At the DFT-HSE06 level, CaZnP (space group C2/m) (+3% strain applied along the [010] axis) shows a maximum distance from Ca to its first-shell neighbors of 3.269 Å and an average lateral strain of -0.865 %.